Calculated properties

Formula, Space group, Method, Result
orthorhombic In2O12W3, -, r2SCAN, volume of the unit cell (68 atoms) 1276 Å³
Sc6Zr2Ag, P-62m, r2SCAN, volume of the unit cell (Z = 1) 209.4 Å³
FeNa2Po2, Ibam, r²SCAN+rVV10, volume of the unit cell 589.8 Å³; number of formula units Z 4; volume per atom 29.49 Å³
RbLuCdF6, P-3, PBEsol, volume of the unit cell (Z = 2) 256.9 Å³; volume per atom 14.27 Å³